We ran r2SCAN on AlIn3Pd4 in No. 146 and found that its heat of formation is -0.62 eV/atom.
When As25Ga27N2 in No. 1 is calculated with r2SCAN, the heat of formation is -0.41 eV/atom.